First-principles data

Compound & Space group & Method & Remark & Result & experiment \\
\hline
Li$_{6}$CuGa$_{2}$ intermetallic & R-3m, rhombohedral & r2SCAN & - & density ρ 3.12 g cm⁻³; E$_{compound}$ − E$_{competing}$ phases 26 meV atom⁻¹; cohesion energy 2.31 eV/atom; DOS at E$_{F}$ 0.36 per eV per atom & - \\
rock-salt tin monoselenide & - & r2SCAN+rVV10 & - & density ρ 6.14 g cm⁻³; cohesion energy 3.50 eV/atom; DOS at E$_{F}$ 0.012 per eV per atom & SnSe (Pnma): cohesive energy 619 kJ/mol (heats of formation); SnSe (orthorhombic distorted rock salt, Pnma): density 6.18 g/cm³ (300 K) \\
palladium platinum telluride (PdPtTe$_{2}$) & P-3m1, trigonal & r2SCAN & - & density ρ 10.57 g cm⁻³; E$_{compound}$ − E$_{competing}$ phases 119 meV atom⁻¹; cohesion energy 3.87 eV/atom; DOS at E$_{F}$ 0.49 per eV per atom & - \\
PdCuBe$_{4}$ intermetallic & F-43m, cubic & r2SCAN+rVV10 & - & density ρ 6.11 g cm⁻³; E$_{compound}$ − E$_{competing}$ phases -6 meV atom⁻¹; cohesion energy 4.32 eV/atom; DOS at E$_{F}$ 0.23 per eV per atom & - \\
barium magnesium platinum oxide (BaMgPt$_{2}$O$_{6}$) & Cmcm, orthorhombic & r2SCAN & - & density ρ 7.15 g cm⁻³; E$_{compound}$ − E$_{competing}$ phases -25 meV atom⁻¹; cohesion energy 4.91 eV/atom & - \\
tantalum tungsten oxide (TaWO$_{5}$) & C2/c, monoclinic & r2SCAN+U & - & density ρ 8.67 g cm⁻³; E$_{compound}$ − E$_{competing}$ phases 29 meV atom⁻¹ & - \\
zinc oxide & I4/m, tetragonal & PBEsol & - & density ρ 4.824 g cm⁻³; mean NN distance 1.896 Å; a 8.199 Å; c-axis length 3.334 Å; ⟨d⟩ from the Zn site to its 4 NNs 1.977 Å & ZnO (zincite, P63mc): density 5.6 g/cm³ (synthetic) \\
paramontroseite VO2 & Pnma & r2SCAN+U & - & density ρ 4.30 g cm⁻³ & density 4 g/cm³ (paramontroseite, orthorhombic) \\
ScAu$_{2}$ intermetallic & I4/mmm, tetragonal & r2SCAN & - & density ρ 13.27 g cm⁻³; E$_{compound}$ − E$_{competing}$ phases -94 meV atom⁻¹; cohesion energy 4.50 eV/atom; DOS at E$_{F}$ 0.34 per eV per atom & - \\
CaTiP2O6 & P-1 & r2SCAN+U & - & density ρ 3.09 g cm⁻³; E$_{compound}$ − E$_{competing}$ phases 124 meV atom⁻¹ & - \\
palladium platinum bismuth telluride (PdPt$_{2}$BiTe) & P2$_{1}$/m, monoclinic & r2SCAN & - & density ρ 12.80 g cm⁻³; mean NN distance 2.695 Å; a 6.803 Å; cell length b 3.883 Å; c-axis length 8.183 Å; lattice parameter β (conventional cell) 91.27 degrees & - \\
Hf3Zn3C & Fd-3m & r2SCAN & - & density ρ 11.33 g cm⁻³; E$_{compound}$ − E$_{competing}$ phases -21 meV atom⁻¹; cohesion energy 4.99 eV/atom; DOS at E$_{F}$ 0.58 per eV per atom & - \\
ordered AgIn$_{0.5}$Al$_{0.5}$Se$_{2}$ & I-4, tetragonal & r2SCAN+rVV10 & - & density ρ 5.40 g cm⁻³; E$_{compound}$ − E$_{competing}$ phases 1 meV atom⁻¹; cohesion energy 3.55 eV/atom & - \\
Np$_{2}$Co$_{2}$In intermetallic & P4/mbm, tetragonal & r2SCAN & - & density ρ 12.1 g cm⁻³ & - \\
Ra$_{6}$Pt$_{2}$TlBi intermetallic & Pmc2$_{1}$, orthorhombic & r2SCAN+rVV10 & - & density ρ 7.99 g cm⁻³; E$_{compound}$ − E$_{competing}$ phases 26 meV atom⁻¹; cohesion energy 3.38 eV/atom; DOS at E$_{F}$ 0.37 per eV per atom & - \\
SrB$_{4}$S$_{7}$ & Pmn2$_{1}$, orthorhombic & r2SCAN & - & density ρ 3.04 g cm⁻³; E$_{compound}$ − E$_{competing}$ phases 15 meV atom⁻¹; cohesion energy 4.77 eV/atom & - \\
Sc$_{8}$Ni$_{2}$Pt intermetallic & C2/m, monoclinic & r2SCAN & - & density ρ 5.10 g cm⁻³ & - \\
aluminum titanium tantalum oxide (Al$_{7}$TiTa$_{16}$O$_{48}$) & Fmmm, orthorhombic & r2SCAN & - & density ρ 8.32 g cm⁻³; cohesion energy 7.13 eV/atom; DOS at E$_{F}$ 0.067 per eV per atom & - \\
strontium niobium fluoride (SrNbF$_{6}$) & Fm-3m, cubic & r2SCAN & - & density ρ 2.883 g cm⁻³; mean NN distance 2.035 Å; a 8.787 Å; ⟨d⟩ from the Sr site to its 6 NNs 2.413 Å & - \\
chromium tantalum nitride (CrTa$_{17}$N$_{9}$) & Cm, monoclinic & r2SCAN & - & density ρ 15.12 g cm⁻³; E$_{compound}$ − E$_{competing}$ phases 135 meV atom⁻¹; cohesion energy 7.62 eV/atom; DOS at E$_{F}$ 0.37 per eV per atom & - \\
KLuZnTe3 & Cmcm & r2SCAN+rVV10 & - & density ρ 5.81 g cm⁻³; E$_{compound}$ − E$_{competing}$ phases 12 meV atom⁻¹; cohesion energy 3.67 eV/atom & - \\
Y$_{2}$PtAg intermetallic & Amm2, orthorhombic & r2SCAN & - & density ρ 8.600 g cm⁻³; mean NN distance 2.939 Å; a 4.602 Å; cell length b 3.785 Å; c-axis length 10.66 Å; ⟨d⟩ from the Ag site to its 9 NNs 2.999 Å & - \\
amorphous Sb34Ge17Se49 & - & r2SCAN+rVV10 & a learned potential made the glass & density ρ 5.177 g cm⁻³; elastic modulus 23.138 GPa; mean coordination number 2.757; mean bond length 2.608 Å; energy of formation from the elements -0.118 eV/atom & - \\
yttrium zinc fluoride (Y$_{2}$ZnF$_{8}$) & P2$_{1}$/c, monoclinic & r2SCAN & - & density ρ 4.84 g cm⁻³; E$_{compound}$ − E$_{competing}$ phases 37 meV atom⁻¹; cohesion energy 5.45 eV/atom & - \\
barium aluminum titanium oxide (BaAl$_{2}$Ti$_{2}$O$_{8}$) & P-3, trigonal & r2SCAN & - & density ρ 3.24 g cm⁻³; E$_{compound}$ − E$_{competing}$ phases 60 meV atom⁻¹; cohesion energy 6.48 eV/atom & - \\
a-LaHfON (28.2 at.% La, 10.4 at.% Hf, 57.7 at.% O and 3.7 at.% N) & - & r2SCAN+rVV10 & a learned potential made the glass & density ρ 7.01 g cm⁻³ & - \\
In$_{2}$GeSe$_{5}$ & P-1, triclinic & r2SCAN+rVV10 & - & density ρ 5.65 g cm⁻³; E$_{compound}$ − E$_{competing}$ phases 62 meV atom⁻¹; cohesion energy 3.33 eV/atom & - \\
glassy Al$_{22.6}$B$_{18.5}$O$_{52.9}$N$_{5.9}$ & - & r2SCAN+rVV10 & a learned potential made the glass & density ρ 2.618 g cm⁻³; elastic modulus 106.669 GPa; avg. CN of cations 3.905; mean bond length 1.672 Å; energy of formation from the elements -2.694 eV/atom & - \\
ordered Cd$_{0.5}$Zn$_{0.5}$As$_{2}$ & P2$_{1}$/c, monoclinic & r2SCAN & - & density ρ 5.24 g cm⁻³; E$_{compound}$ − E$_{competing}$ phases -6 meV atom⁻¹; cohesion energy 2.53 eV/atom & - \\
half-Heusler ZrPtSn & - & r2SCAN & - & density ρ 10.36 g cm⁻³; E$_{compound}$ − E$_{competing}$ phases -266 meV atom⁻¹; cohesion energy 6.00 eV/atom & - \\
barium mercury sulfide (BaHgS$_{2}$) & Pmc2$_{1}$, orthorhombic & r2SCAN+rVV10 & - & density ρ 6.01 g cm⁻³; E$_{compound}$ − E$_{competing}$ phases -24 meV atom⁻¹; cohesion energy 3.68 eV/atom & density 5.92 g/cm³ (measured density) \\
Y$_{2}$C$_{3}$Sb & Pc, monoclinic & r2SCAN+rVV10 & - & density ρ 5.15 g cm⁻³; E$_{compound}$ − E$_{competing}$ phases 79 meV atom⁻¹; cohesion energy 6.37 eV/atom; DOS at E$_{F}$ 0.22 per eV per atom & - \\